PET-OMAD-S (machine-learned potential) gives AuBiS2 (P3m1) a cell volume V of 104.6 Å³ and a number of atoms in the cell of 4.

DFT (r2SCAN) gives Sr2BeN2 (I4/mmm) a cell volume V of 172.8 Å³, a number of formula units Z of 2 and a volume per atom of 17.28 Å³.

HSE12s gives OsAlO4 (P21/c) (remark: doubtful) a cell volume V of 115.9 Å³ and a number of formula units Z of 2.

DFT-PBEsol gives KRhAu3C6N6 (P312) a cell volume V of 295.8 Å³ and a number of formula units Z of 1.

DFT (r2SCAN) gives Cu3AsS4 (R3m) a cell volume V (hexagonal axes) of 449.3 Å³, a number of formula units Z of 3 and a volume per atom of 18.72 Å³.

PBE+D3(BJ) predicts that In3GaTe2Se2 (P3m1) has a cell volume V (8 atoms) of 247.7 Å³.

MS2 gives CsKTe (F-43m) a cell volume V (12 atoms) of 637.5 Å³.

DFT (LDA) gives InAlN2 (R-3m) a cell volume V (hexagonal axes) of 122.4 Å³, a number of formula units Z of 3 and a volume per atom of 10.20 Å³.